Computed values

compound & space group & case & functional & remark & result \\
\hline
HgInSeCl & No. 156 & - & r2SCAN+rVV10 shifted to the HSE06 gap & - & long-wavelength refractive index 2.37; electronic dielectric constant 5.60; n at 589 nm 2.63; birefringence in the long-wavelength limit 0.041; birefringence value (Δn) at λ = 589 nm 0.093; direct absorption edge (α = 1 μm⁻¹) 2.50 eV \\
D022 VPt3(112) & No. 139 & - & r2SCAN meta-GGA & - & surface formation energy 1.90 J m⁻² \\
Ni3AgSb2Bi & No. 8 & ε = +1.5% along [001], all other strain components zero & DFT (PBEsol) & - & density of states within about 0.2 eV of the Fermi energy 0.469 states/eV per atom; strain energy per atom 2.108 meV per atom; uniaxial normal stress (compression negative) 2.497 GPa \\
C14 Laves phase NbFe2 & No. 194 & - & r2SCAN meta-GGA & - & electric field gradient Vzz at Nb 0.16 ×10²¹ V/m²; EFG asymmetry (Nb) 0.00; absolute value of eQV_zz/h at the niobium nucleus 1.21 MHz; position of the highest-frequency peak in the niobium NQR spectrum 0.201 MHz \\
Bi2RuO6 & No. 136 & - & r2SCAN meta-GGA & - & electronic density of states at the Fermi level N(EF) 0.21 per eV per atom \\
amorphous Zn0.74In0.13W0.13Ox & - & - & r2SCAN+rVV10 & a learned potential made the glass & mean Z*_In 3.28 e; mean Z*_O -2.05 e; mean Z*_W 5.38 e; mean Z*_Zn 2.16 e \\
Pt2AlSi & No. 99 & - & r2SCAN meta-GGA & - & average Bader volume per Pt atom 21.8 Å3; average Bader volume per Al atom 4.9 Å3; average Bader volume per Si atom 10.4 Å3 \\
MgPd7As2Te2 & No. 139 & - & r2SCAN meta-GGA & - & theoretical electronic band gap 0.00 eV \\
MgHf4TiNi6 & No. 44 & +1% isotropic strain within the (001) plane & DFT (PBEsol) & - & V/N 15.1 A^3/atom \\
CrCo2Zn2 & No. 139 & - & r2SCAN meta-GGA & - & plasma frequency ωp 3.67 eV; r.m.s. Fermi speed 3.96 ×10⁵ m/s; resistivity–mean free path product (ρλ) 15.7 ×10⁻¹⁶ Ω m²; smallest intraband plasma frequency 1.55 eV; largest principal plasma frequency 4.36 eV; ρλ along the most favorable axis 11.0 ×10⁻¹⁶ Ω m² \\
NaLaFeO4 & No. 107 & - & r2SCAN+U & - & net magnetization 0.57 μ_B/atom \\
Co3Ru & No. 187 & recoil-free γ-ray resonance absorption by ruthenium-99 & r2SCAN meta-GGA & - & isomer shift (IS) at the Ru site relative to Ru metal 0.15 mm/s; Ru Mössbauer quadrupole coupling constant e²qQ 0.29 mm/s; electric field gradient Vzz at Ru 3.69 ×10²¹ V/m²; EFG asymmetry (Ru) 0.00 \\
Zr2Cu2In & No. 136 & - & r2SCAN meta-GGA & metallic, and in good metals electrons carry most of the heat & bulk-to-shear modulus ratio 1.91; longitudinal wave speed cL 5.15 km s⁻¹; S-wave velocity VS 2.86 km s⁻¹; mean sound speed 3.18 km s⁻¹; Debye temp. 363 K; κ_min 0.89 W/mK \\
Ba3SrGe2O6 & P-3m1 & - & r2SCAN+rVV10 & - & V/N 18.3 A^3/atom \\
Ru5AlSi4 & P4/mmm & - & r2SCAN meta-GGA & - & partial DOS of Ru 4d states at EF per eV and Ru atom 0.18; partial DOS of Al 3p states at EF per eV and Al atom 0.093; partial DOS of Si 3p states at EF per eV and Si atom 0.071 \\
hexagonal diamond Si & No. 194 & - & r2SCAN meta-GGA & - & electric field gradient Vzz at Si 0.39 ×10²¹ V/m²; EFG asymmetry (Si) 0.00 \\
Zr3TiIn & Cmcm & - & r2SCAN meta-GGA & - & electronic density of states at the Fermi level N(EF) 0.95 per eV per atom \\
rhombohedral bismuth triiodide (0001)/hexagonal lanthanum fluoride selenide (0001) interface & - & - & r2SCAN+rVV10 & - & interfacial work of separation 0.202 J m⁻²; shortest interatomic distance across the interface 3.22 Å; interface dipole barrier -0.123 eV \\
Ca2PtSn3 & No. 8 & - & r2SCAN meta-GGA & - & resistivity × MFP, worst axis 35.3 ×10⁻¹⁶ Ω m² \\
MnFe2GaN4 & I-42m & - & r2SCAN meta-GGA & - & V/N 11.2 A^3/atom \\
ZrSn2S6 & R-3 & on the lattice of ZrSn2Se6 & r2SCAN meta-GGA & - & theoretical electronic band gap 0.75 eV \\
Ga2SnO4(010) & No. 40 & terminated by 2 Ga over 3 O and, on the other side, terminated by Sn over 2 O & r2SCAN meta-GGA & - & surface energy averaged over both terminations 0.84 J m⁻²; E_CBM − ESS (lowest unoccupied surface state) 0.54 eV; directionally averaged mean tensile surface stress f 0.0 N/m \\
Sc3Co & No. 19 & - & r2SCAN meta-GGA & - & mean sphere-integrated spin moment per Co atom 0.35 Bohr magnetons \\
Li4RhSnO6 & No. 5 & - & r2SCAN meta-GGA & - & V/N 9.5 A^3/atom \\